DFT results

Formula & Symmetry & Method & Theoretical bandgap energy [eV] \\
\hline
GaAlSTe2 & Cc & LDA & 1.57 \\
IrSbP & P21/c & MS2 & 1.06 \\
Sr3Mg2Cu2Sb4 & P-3m1 & HSE06 & 0.76 \\
CdC2O4·3H2O & P-1 & HSE06 & 5.39 \\